First-principles data

Crystal  Symmetry  Functional  Remark  Result
WSrF5  C2/c  r2SCAN+U  -  elastic constant (C11) 147 GPa; elastic constant (C12) 16.2 GPa; elastic constant (C13) 50.1 GPa; elastic constant (C22) 122 GPa; elastic constant (C23) 53.5 GPa; elastic constant (C33) 95.7 GPa
cobalt-tantalum-silicon metallic glass (74 at.% Co, 10 at.% Ta and 16 at.% Si)  -  r2SCAN  a learned potential made the glass; some cells are partly ordered; this method failed its lab check  vibrational thermal conductivity at 300 K 0.71 W/(m K)